DFT results

| Crystal | Space group | Theory | Result |
|---|---|---|---|
| InFe3O6 | R3 | PET-OMat-S (machine-learned potential) | volume of the conventional unit cell (hexagonal axes, 30 atoms) 336.3 Å³ |
| orthorhombic Ca3PClIBr | Pmmm, No. 47 | PBEsol | volume of the conventional unit cell (7 atoms) 201.2 Å³ |
| Nb2Mo | P-3m1 | PBEsol | volume of the conventional unit cell (3 atoms) 49.86 Å³ |
| monoclinic YLi2SbTe4 | P2/m, No. 10 | r2SCAN | volume of the conventional unit cell (Z = 1) 231.4 Å³ |
| cubic Ti3SiC4 | P-43m, No. 215 | PBEsol | volume of the conventional unit cell 98.04 Å³; number of atoms in the cell 8 |
| cubic barium phosphide BaP | Fm-3m, No. 225 | r2SCAN+rVV10 | volume of the conventional unit cell 282.1 Å³; number of formula units Z 4 |
| rhombohedral bismuth aluminum oxide BiAlO3 | R-3, No. 148 | r2SCAN+D3(BJ) | volume of the conventional unit cell (hexagonal axes) 423.0 Å³; number of formula units Z 6; volume per atom 14.10 Å³ |
| alpha-rhodium(III) oxide | - | PBEsol | volume of the conventional unit cell (hexagonal axes, 30 atoms) 317.9 Å³ |